Formula, Space group, Method, Remark, Result
CuMg2O3, Immm, r²SCAN+U+rVV10, -, total magnetization 0.00 μB per formula unit
Mn2O3, R-3, MGGAC, -, magnetic moment 0.05 μB per formula unit
Pd5Se, C2/m, DFT (r2SCAN), -, total magnetic moment 0.00 μB per formula unit
BaYNiO4, C2/m, hybrid DFT (HSE06), the magnetic order is undecided, net moment 0.00 μB/formula unit
Co2 Fe3 Ni1, P-3m1, DFT (LDA), -, total magnetization 11.68 μB per formula unit
Hf2TiSb, P4/mmm, DFT (r2SCAN), another spin order may be lower, net moment per formula unit 1.49 μB
Ir1 Rb1 Si1, P4/nmm, DFT (r2SCAN), -, magnetic moment per formula unit 0.00 μB
NbRuCoAl, Pmmm, BEEF-vdW, another spin order may be lower, total magnetic moment 0.90 μB/formula unit
Be3 Te4 Zn1, R3m, r²SCAN+rVV10, -, total magnetic moment 0.00 μB/formula unit
lithium aluminum hydride (LiAlH4), P21212, DFT (r2SCAN), -, net magnetic moment 0.00 μB/formula unit
Ac3 Os1, Fddd, DFT (r2SCAN), -, magnetic moment 0.30 μB per formula unit
CoPt2Ni, Cm, r²SCAN+rVV10, another spin order may be lower, total magnetic moment 3.51 μB/formula unit
F6 Fe1 Mg1, R-3, AM05, another spin order may be lower, magnetic moment per formula unit 2.0 μB
Ga3 La1 O7 Sr1, Cmm2, DFT (r2SCAN), -, net moment per formula unit 0.00 μB
O7 Tl2 W2, P21/c, DFT (r2SCAN), -, net magnetic moment 0.00 μB per formula unit
B6 Lu2 Re1, Pmma, DFT (r2SCAN), -, net magnetic moment 0.00 μB per formula unit